Computed values

At the GGA-PBEsol level, Cd$_{2}$Hg$_{4}$S$_{3}$Se$_{3}$ [#8] shows a unit cell volume of 647.3 Å³, a number of formula units Z of 2 and a volume per atom of 26.97 Å³. At the r2SCAN+rVV10 level, TlGaI$_{4}$ [#14] shows a unit cell volume (24 atoms) of 978.2 Å³ and a volume per atom of 40.76 Å³.